Computed values

CsMgRhCl<sub>6</sub> (P312) / r2SCAN+rVV10 / ΔE<sub>hull</sub>: 43 meV/atom / cohesive energy per atom: 3.49 eV/atom / theoretical density: 2.97 g cm⁻³
Eu2TiO5 (Pnma) / r2SCAN / ΔE<sub>hull</sub>: 0.0 meV/atom / cohesive energy per atom: 6.22 eV/atom / theoretical density: 6.36 g cm⁻³
Ca<sub>5</sub>NbN<sub>5</sub> (Pbcm) / r2SCAN / ΔE<sub>hull</sub>: 0.0 meV/atom / cohesive energy per atom: 4.98 eV/atom / theoretical density: 3.38 g cm⁻³
Y<sub>2</sub>Ti<sub>3</sub>O<sub>9</sub> (Pnma) / r2SCAN / ΔE<sub>hull</sub>: 52 meV/atom / cohesive energy per atom: 6.95 eV/atom / theoretical density: 4.71 g cm⁻³
InAlO3 (P63/mmc) / r2SCAN / ΔE<sub>hull</sub>: 32 meV/atom / cohesive energy per atom: 5.45 eV/atom / theoretical density: 5.80 g cm⁻³
K2MnF6 (Fm-3m) / r2SCAN+U / ΔE<sub>hull</sub>: 5 meV/atom / theoretical density: 3.06 g cm⁻³ [observed: density 2.891 g/cm³ (cubic, K2PtCl6 type, X-ray diffraction)]
Cs<sub>2</sub>PtH<sub>4</sub>F<sub>10</sub> (P2<sub>1</sub>/c) / r2SCAN / ΔE<sub>hull</sub>: 0.0 meV/atom / cohesive energy per atom: 3.55 eV/atom / theoretical density: 4.26 g cm⁻³ / energy of formation including the spin-orbit interaction: -2.073 eV/atom
C<sub>13</sub>H<sub>13</sub>NOS (P2<sub>1</sub>) / r2SCAN+rVV10 / ΔE<sub>hull</sub>: 200 meV/atom / cohesive energy per atom: 4.93 eV/atom / theoretical density: 1.35 g cm⁻³